Crystal & Symmetry & Theory & Powder SHG coefficient [pm/V] & Maximum SHG coefficient d for parallel pump and harmonic polarizations [pm/V] & Miller coefficient [pm/V] \\
\hline
tetragonal Zn$_2$SnSe$_4$ & I-42m & r2SCAN & 43.9 & 60.0 & 0.190 \\
tetragonal Sr$_4$SnS$_5$ & I4 & r2SCAN & 7.06 & 11.7 & 0.082 \\